Calculated properties

When PdCu2Au [Pmmn] is calculated with r²SCAN, the average atomic basin volume of palladium from Bader analysis is 15.7 Å^3, the average atomic basin volume of copper from Bader analysis is 10.8 Å^3 and the average atomic basin volume of gold from Bader analysis is 18.0 Å^3.
We ran r²SCAN on Pd2Au3Zn4 [C2/m, No. 12] and found that its average atomic basin volume of palladium from Bader analysis is 16.6 Å^3, its average atomic basin volume of gold from Bader analysis is 19.1 Å^3 and its average atomic basin volume of zinc from Bader analysis is 11.4 Å^3.
We ran r²SCAN on BaPt2Ge [Pnma, No. 62] and found that its average atomic basin volume of barium from Bader analysis is 25.0 Å^3, its average atomic basin volume of platinum from Bader analysis is 25.9 Å^3 and its average atomic basin volume of germanium from Bader analysis is 14.9 Å^3.
When AcIrH4 [C2/c, No. 15] is calculated with r²SCAN, the average atomic basin volume of actinium from Bader analysis is 22.9 Å^3, the average atomic basin volume of iridium from Bader analysis is 23.8 Å^3 and the average atomic basin volume of hydrogen from Bader analysis is 6.5 Å^3.